First-principles data

Sn$_4$Si$_3$C in P3m1, no. 156 (biaxially strained by +2.25% in the (0001) plane) was studied in MACE-MPA-0 (machine-learned potential), where its lowest optical phonon at the zone centre (negative if imaginary) equals 43.52 cm⁻¹.

Within r2SCAN, ZnPt$_2$Sc$_4$ in R-3m, no. 166 is found to have a shear modulus of 37.0 GPa, a Young's modulus of 99.6 GPa, a Poisson ratio of 0.35, a density of 7.67 g/cm³, a hydrostatic bulk modulus of 107 GPa and a universal anisotropy index of 0.26.